Computed values

Formula & Space group & System & Method & Lattice thermal conductivity along c at 300 K by the Boltzmann equation in r2SCAN+U [W/(m K)] & Rise in the lattice thermal conductivity in r2SCAN+U at 300 K with one isotope of each element [%] \\
\hline
Mg₂Ni₃O₈ & R3̄m & temperature: 300 & r2SCAN+U & 12.18 & 3.9 \\